FeSeS in P2/m by r2SCAN => effective mass of electrons 2.40 m_0
LaPd₃ in contact with Si (001) by r²SCAN with HSE06 band edges (remark: this method failed its lab check) => electron injection barrier 0.40 eV, hole injection barrier 0.72 eV
orthorhombic NbIrS₄(001) surface in No. 31, top layer 2 S, then 2 S and Nb₂Ir₂, from the bulk band edges by HSE06 => conduction band minimum below the vacuum level 5.3 eV
orthorhombic Ca₃SSe₂ in No. 71 by r²SCAN-L => hole effective mass (harmonic mean over directions) 0.516 m_0
orthorhombic BaYAgSe₃ in No. 63 by PBEsol => wavenumber of the lowest-lying optical phonon at the Brillouin zone centre (negative if imaginary) 45.07 1/cm, orientation-averaged phonon thermal conductivity at 300 K 1.593 W m-1 K-1, lattice thermal conductivity (κ_xx + κ_yy + κ_zz)/3 at 300 K with one isotope per element 1.602 W m-1 K-1
Ti3CrCo4Si4 in Pm by r2SCAN => average volume per atom 13 Å3/atom
TiNb2N3 in P-6m2, (11-20) surface, 4.4 Å film by PBEsol => surface energy 3.1 J/m²
orthorhombic Zr₃O₃N₂ in No. 63, F incorporated on the O sublattice, frac. coords [0, 0.04, 0.12], Wyckoff symbol 8f by r²SCAN with HSE06 band edges (remark: further charges may be stable) => (+/-) level relative to the valence band maximum 3.96 eV, (+/-) level's depth below the conduction band minimum 0.12 eV
tetragonal BaScAu₂ in No. 123 by HSE06 => wavenumber of the lowest-lying optical phonon at the Brillouin zone centre (negative if imaginary) 58.26 1/cm
trigonal WMo₂Te₂Se₄ in No. 156 by r²SCAN+rVV10 => energy above the hull (EAH) 39 meV per atom, E_coh per atom 4.54 eV atom⁻¹, density ρ 7.63 g/cc, formation enthalpy with spin-orbit coupling -0.507 eV atom⁻¹
C12H14O4Zn in Cc by r²SCAN+rVV10 => d_interlayer (bulk) 9.97 Å, nearest atom-pair distance across the interlayer gap 2.14 Å
orthorhombic Mo₂Ru₂CoIrSi₆ in No. 42, under +1.2% shear between [010] and [001] by HSE06 => calculated band gap 0.0 eV